Simulation summary

compound, space group, functional, Ba-site Vzz [×10²¹ V/m²], quadrupole asymmetry parameter for barium, abs(CQ) for Ba [MHz], highest nuclear quadrupole resonance frequency of barium [MHz]
BaPb₄Te₅, "Immm, No. 71", r²SCAN+rVV10, -6.62, 0.43, 37.8, 19.5